Calculated properties

At the DFT-PBEsol level, Co2Ni [Cmcm, no. 63] shows an electron-phonon resistivity at 300 K of 2.5 μΩ-cm.
According to DFT (r2SCAN), Sr2PdSn3 [Cm] has an electron-phonon resistivity at 300 K of 52.8 μΩ-cm.
According to DFT-PBEsol, Rh2CuGe [Fm-3m, no. 225] has an electron-phonon resistivity at 300 K of 5.6 μΩ-cm.
According to DFT (r2SCAN), ScCuGa2 [Cmcm, no. 63] has an electron-phonon resistivity at 300 K of 23.0 μΩ-cm.
At the DFT (r2SCAN) level, HfCuGe [P4/nmm, no. 129] shows an electron-phonon resistivity at 300 K of 12.0 μΩ-cm.
At the DFT (r2SCAN) level, Mo2Si [I4/mcm, no. 140] shows an electron-phonon resistivity at 300 K of 35.0 μΩ-cm.
According to DFT-PBEsol, PtCu2Al [Pmm2] has an electron-phonon resistivity at 300 K of 6.9 μΩ-cm.
According to DFT (r2SCAN), W4Mo3 [R3m, no. 160] has an electron-phonon resistivity at 300 K of 6.1 μΩ-cm.
According to DFT-PBEsol, Ta4WRu3 [I4/mmm, no. 139] has an electron-phonon resistivity at 300 K of 66.7 μΩ-cm.